First-principles data

| compound | symmetry | method | strongest infrared line [cm-1] | strongest infrared line's intensity [km/mol] | total infrared intensity [km/mol] | highest polar longitudinal frequency [cm-1] |
|---|---|---|---|---|---|---|
| Ba2HfSnO6 | Fm-3m | DFT (r2SCAN) | 580 | 3222 | 9521 | 698 |
| P₂Te₃O₁₁ | P2₁/c | DFT (r2SCAN) | 1089 | 1952 | 19109 | 1172 |
| Rb₂MoSe₄ | Pnma | r²SCAN+rVV10 and r²SCAN | 350 | 217 | 746 | 368 |
| AgZn₂F₅ | Cmcm | DFT (r2SCAN) | 249 | 295 | 1664 | 487 |
| LiHgPO₄ | P4̄2₁m | DFT (r2SCAN) | 959 | 1690 | 4539 | 1106 |
| U2SiO8·2H2O | Fddd | DFT (r2SCAN) | 3646 | 3308 | 15885 | 3680 |
| Rb₂ZnI₄ | P2₁/m | r²SCAN+rVV10 and r²SCAN | 175 | 71.4 | 370 | 198 |
| K₂PrI₅ | Pnma | r²SCAN+rVV10 and r²SCAN | 114 | 134 | 725 | 156 |
| Ca4GeN4 | P-1 | DFT (r2SCAN) | 400 | 1091 | 9357 | 692 |
| mullite-type LaMn₂O₅ | - | r²SCAN+U and HSE06 | 454 | 2264 | 7333 | 706 |
| MnSO4·H2O | C2/c | r²SCAN+U and HSE06 | 3352 | 2448 | 7714 | 3426 |
| CaMn₂O₆ | C2/m | r²SCAN+U and HSE06 | 498 | 2945 | 6983 | 774 |
| AlTe | R3m | r²SCAN+rVV10 and r²SCAN | 261 | 329 | 368 | 438 |
| LiBa₄CuO₄(CO₃)₂ | I4̄2m | DFT (r2SCAN) | 1405 | 2977 | 11633 | 1485 |
| TlP₅ | Pmc2₁ | DFT (r2SCAN) | 80 | 69.9 | 437 | 488 |
| SnHPO3 | Cc | r²SCAN+rVV10 and r²SCAN | 1019 | 715 | 4528 | 2455 |